First-principles data

crystal	symmetry	system	theory	result
CoPt2Ni3	Pmmm	under 4 GPa	MS2	theoretical VBM–CBM gap 0.00 eV
Li2LuBiTe4	P2/m	-	r²SCAN	ε(0) 50.6